{"formula": "RbRu2O5F", "sg": "I-4m2, #119", "xc": "r²SCAN", "cell volume [Å³]": 523.1, "number of formula units Z": 4}
{"formula": "B2 iron monosilicide", "xc": "DFT-LDA", "volume of the unit cell [Å³]": 20.04, "number of atoms in the cell": 2}
{"formula": "β-zinc pyrovanadate", "xc": "r²SCAN", "unit-cell volume (22 atoms) [Å³]": 266.0}
{"formula": "TaPO5", "sg": "C2/c", "xc": "CHGNet 0.3.0 (machine-learned potential)", "cell volume V (Z = 4) [Å³]": 380.1}